Sc₃RhGaAl₂SnGe in Ima2 by r2SCAN+rVV10 (remark: doubtful: it includes the strain energy of another functional's geometry) → configurational energy (Pm ordering taken as zero) 1.762 meV/atom